Calculated properties

Formula, Symmetry, Method, Result
orthorhombic magnesium mercury selenide (Mg₃HgSe₄), Cmmm, SevenNet-l3i5 (machine-learned potential), cell volume V 353.5 Å³; number of atoms in the cell 16
tetragonal lanthanum copper gold germanide (LaCuAuGe₂), I-4m2, r2SCAN, cell volume 195.3 Å³; number of formula units Z 2
rhombohedral Y₂VIr₃ intermetallic, R-3m, PET-OMAD-S (machine-learned potential), "unit cell volume (hexagonal axes, Z = 3) 311.9 Å³"
CaY2Au3, P4/mmm, r2SCAN, conventional cell volume 139.8 Å³; number of formula units Z 1; volume per atom 23.29 Å³
orthorhombic scandium yttrium nitride (Sc₂YN₃), Immm, PBE, volume of the conventional unit cell 151.3 Å³; number of atoms in the cell 12
In2Ga2AsP3, C2, SCAN+rVV10, conventional cell volume (16 atoms) 371.3 Å³
orthorhombic tungsten vanadium nitride (WV₃N₄), Cmm2, r2SCAN, unit cell volume 142.8 Å³; number of formula units Z 2
monoclinic tin silicide (SnSi₂), Cm, PBE+D3(BJ), unit cell volume (Z = 8) 589.8 Å³; volume per atom 24.57 Å³
PbSnZn2Te4, I-4, PET-OMAD-S (machine-learned potential), unit cell volume (Z = 2) 554.4 Å³
rutile-type CaBr₂, -, PBE, unit cell volume (Z = 2) 207.7 Å³; volume per atom 34.62 Å³
orthorhombic scandium tin oxide (Sc₂SnO), Pnma, r2SCAN, cell volume (16 atoms) 311.4 Å³
orthorhombic PbSi₂Ge₃, Imm2, MACE-MPA-0 (machine-learned potential), unit cell volume 294.0 Å³; number of formula units Z 2; volume per atom 24.50 Å³
monoclinic zirconium vanadium sulfide (ZrVS₄), P2/m, HSE06+D3(BJ), unit cell volume 114.5 Å³; number of atoms in the cell 6; volume per atom 19.09 Å³
monoclinic americium molybdenum silicide (Am₂Mo₃Si₄), P2₁/c, r2SCAN, unit cell volume 306.7 Å³; number of atoms in the cell 18
Ga6PN2As3, P31m, PET-OMat-S (machine-learned potential), unit cell volume (12 atoms) 224.9 Å³
orthorhombic InAlAsBi, Pmmn, PBEsol, conventional cell volume (8 atoms) 191.2 Å³